Computed values

At the r²SCAN level, CuFe2ZrHf (Cc) shows a unit-cell volume (Z = 4) of 304.3 Å³ and a volume per atom of 15.22 Å³.
According to LDA, AlB2N3 (Amm2) has a unit cell volume (24 atoms) of 228.2 Å³ and a volume per atom of 9.508 Å³.
At the SevenNet-l3i5 (machine-learned potential) level, TaSi2C3 (I-4m2) shows a unit-cell volume (Z = 2) of 139.2 Å³.
According to HSE06, Hg3Mg2Te3SSe (C222_1) has a volume of the unit cell of 1244 Å³ and a number of atoms in the cell of 40.
According to r2SCAN+U, MoCeO4Cl (Pc) has a conventional cell volume of 443.0 Å³ and a number of atoms in the cell of 28.
At the r2SCAN+rVV10 level, C20H15N3O2 (P-1) shows a volume of the conventional unit cell (80 atoms) of 772.8 Å³.
At the SevenNet-0 (machine-learned potential) level, Al2TiLuO6 (P4/mmm) shows a unit cell volume of 96.24 Å³ and a number of atoms in the cell of 10.
At the r2SCAN+rVV10 level, TeSe2 (P1) shows a cell volume V of 174.7 Å³, a number of formula units Z of 2 and a volume per atom of 29.11 Å³.
According to r2SCAN+U+rVV10, CsMn4NCl6 (F-43m) has a unit cell volume (48 atoms) of 1172 Å³.
According to MACE-MPA-0 (machine-learned potential), double perovskite TaScBa2O6 (Fm-3m) has a unit cell volume of 575.0 Å³ and a number of formula units Z of 4.
According to PBEsol, FeCuH4 (Cmmm) has a unit-cell volume of 81.17 Å³ and a number of atoms in the cell of 12.
According to HSE06+D3, SiI3At (Pmn2_1) has a unit cell volume (10 atoms) of 489.4 Å³.
At the LDA level, RhTeBr (P3m1) shows a cell volume V (Z = 1) of 70.28 Å³ and a volume per atom of 23.43 Å³.
At the PBEsol level, ZnZrMg (P4/nmm) shows a volume of the unit cell (6 atoms) of 114.5 Å³.
According to PBE, Mg5S3Te2 (I-4m2) has a unit cell volume (20 atoms) of 541.5 Å³.
According to r2SCAN0, Mg8IO31S7F (Cm) has a conventional cell volume of 1093 Å³ and a number of formula units Z of 2.
At the r2SCAN0 level, Sc5CdLu5SiO18 (Pc) shows a volume of the unit cell (Z = 2) of 746.4 Å³.
At the r²SCAN level, RbCuF4 (P4/mbm) shows a volume of the unit cell (Z = 2) of 172.7 Å³.
At the HSE06 level, SnIn2Te (I-42d) shows a unit cell volume of 584.3 Å³, a number of atoms in the cell of 16 and a volume per atom of 36.52 Å³.
At the PET-OMat-S (machine-learned potential) level, CdMg3Te4 (Pm-3m) shows a cell volume V (8 atoms) of 218.6 Å³.
According to PBEsol, TiCo2Al2 (I4/mmm) has a cell volume V (Z = 2) of 129.9 Å³.
According to HSE06, Sc4Si3GeO14 (R-3m) has a unit cell volume (hexagonal axes, 66 atoms) of 615.0 Å³.
At the WC level, Hg3ZnSeSTe2 (Amm2) shows a cell volume V of 465.8 Å³ and a number of formula units Z of 2.
At the PBEsol level, CdSiBi2 (P-4m2) shows a volume of the unit cell of 108.1 Å³ and a number of formula units Z of 1.